Within DFT (PBEsol), LaInO3 (lanthanum indate) (space group No. 194) is found to have a volume of the conventional unit cell (Z = 2) of 154.7 Å³.

Within DFT (PBEsol), CuInSe2 (copper indium diselenide) (space group No. 160) is found to have a conventional cell volume (hexagonal axes, 12 atoms) of 287.6 Å³.

Within rVV10, ZnAl2GeO6 (space group No. 164) is found to have a conventional cell volume (Z = 1) of 109.3 Å³.

Within r²SCAN+D3(BJ), Ga3Al3Te2SeS3 (space group P31m) is found to have a cell volume V (12 atoms) of 302.2 Å³.